DFT results

r2SCAN+U run on Sr2TiMoO6 (C2/m) finished: mean atoms-in-molecules (AIM) basin volume for Sr = 15.7 Å3, mean atoms-in-molecules (AIM) basin volume for Ti = 6.7 Å3, mean atoms-in-molecules (AIM) basin volume for Mo = 10.1 Å3, mean atoms-in-molecules (AIM) basin volume for O = 12.6 Å3
r2SCAN+U run on Cu2Ti3NbP6O24 (R3, No. 146) finished: mean atoms-in-molecules (AIM) basin volume for Cu = 13.8 Å3, mean atoms-in-molecules (AIM) basin volume for Ti = 7.1 Å3, mean atoms-in-molecules (AIM) basin volume for Nb = 9.0 Å3, mean atoms-in-molecules (AIM) basin volume for P = 2.8 Å3, mean atoms-in-molecules (AIM) basin volume for O = 15.5 Å3
r2SCAN+U run on CoV5P6O24 (P1, No. 1) finished: mean atoms-in-molecules (AIM) basin volume for Co = 9.0 Å3, mean atoms-in-molecules (AIM) basin volume for V = 8.3 Å3, mean atoms-in-molecules (AIM) basin volume for P = 2.8 Å3, mean atoms-in-molecules (AIM) basin volume for O = 14.8 Å3